DFT-PBEsol run on BaAuZnIn in R3m, neutral interstitial nitrogen atom, cell size N_atoms = 32 finished: N(E) within ~0.4 eV of E_F = 0.547 states/eV per atom